Simulation summary

1. Al<sub>3</sub>PAsSb (Imm2): PET-OMat-S (machine-learned potential) conventional cell volume 295.6 Å³, number of atoms in the cell 12
2. ZrHf<sub>2</sub>N<sub>4</sub> (Pm): PET-OMat-S (machine-learned potential) conventional cell volume 225.8 Å³, number of atoms in the cell 14
3. IrZnCa2O6 (P21/c): r2SCAN conventional cell volume 230.8 Å³, number of formula units Z 2
4. RbTl<sub>2</sub>Np<sub>3</sub>O<sub>12</sub> (R-3m): r2SCAN conventional cell volume (hexagonal axes, Z = 3) 965.5 Å³
5. Cs<sub>2</sub>TiBrICl<sub>4</sub> (I4mm): optB88-vdW conventional cell volume (Z = 2) 583.5 Å³
6. Hg<sub>7</sub>AuIn<sub>32</sub>Se<sub>24</sub> (P1): r²SCAN+rVV10 conventional cell volume 1802 Å³, number of atoms in the cell 64
7. Cu<sub>3</sub>MgS<sub>8</sub> (R-3): r2SCAN conventional cell volume (hexagonal axes, 36 atoms) 605.9 Å³
8. Cs<sub>2</sub>K<sub>2</sub>ZnP<sub>2</sub> (R-3m): r²SCAN+rVV10 conventional cell volume (hexagonal axes) 789.8 Å³, number of atoms in the cell 21
9. Ga<sub>4</sub>AlAsSb<sub>4</sub> (Imm2): r2SCAN conventional cell volume 554.7 Å³, number of atoms in the cell 20, volume per atom 27.73 Å³
10. BaSr<sub>3</sub>Cu<sub>4</sub>Sb<sub>4</sub> (C2/m): r2SCAN conventional cell volume 645.7 Å³, number of formula units Z 2, volume per atom 26.91 Å³
11. TiPt2SSe5 (Cm): HSE06+D3 conventional cell volume (Z = 2) 384.6 Å³
12. Sc<sub>4</sub>AsSe<sub>3</sub> (I4/mmm): BEEF-vdW conventional cell volume (Z = 2) 333.7 Å³
13. LiMnO3 (C2/m): HSE06 conventional cell volume (Z = 4) 201.0 Å³
14. VNiB<sub>2</sub> (Pnma): r2SCAN conventional cell volume 137.6 Å³, number of atoms in the cell 16
15. Al<sub>4</sub>BP<sub>5</sub> (R3m): HSE06 conventional cell volume (hexagonal axes) 563.1 Å³, number of atoms in the cell 30
16. LiTaN<sub>2</sub> (I-42d): PET-MAD-S 1.6 (machine-learned potential) conventional cell volume 210.3 Å³, number of formula units Z 4